Q: What does r2SCAN+U give for CuAs2O6 (P42/mnm, #136)?
A: The E_above_hull is 101 meV atom⁻¹ and the density is 6.09 g/cm3.

Task: estimate the PET-OMat-S (machine-learned potential) result for Mg3ZnSeS2Te (C2, #5).
Answer: volume per atom 25.7 Å^3/atom

Task: estimate the DFT-r2SCAN result for V12ZnSn3 (Pmmm).
Answer: electron occupation of the 3d subshell per vanadium atom 4.0, occupied V 3d band center relative to the Fermi level -1.50 eV, electron occupation of the 3d subshell per zinc atom 9.9, occupied Zn 3d band center relative to the Fermi level -7.04 eV, electron occupation of the 5s subshell per tin atom 1.3 and occupied Sn 5s band center relative to the Fermi level -8.64 eV

Q: What does DFT-r2SCAN give for SrCaAg4In2 intermetallic (R-3m, #166)?
A: The bare intraband plasma frequency ħω_p is 5.69 eV, the minimum unscreened ħω_p over polarizations is 4.89 eV, the position of the lowest plasmon resonance is 9.67 eV, the negative of the ratio of the real to the imaginary part of the permittivity at 633 nm is 1.4, the percentage of solar radiation absorbed by an opaque slab is 29 % and the visible light transmission (VLT) through a 10 nm film is 50 %.